In3S4 (I41/amd), Sn replacing In (SnIn) (6-fold site), 1 of 12 replaced by DFT-r2SCAN => lattice constant a 7.862 Å, c lattice constant 11.02 Å, mean dopant–neighbour distance over the 6 closest atoms 2.850 Å, relative change in volume per atom 0.966 %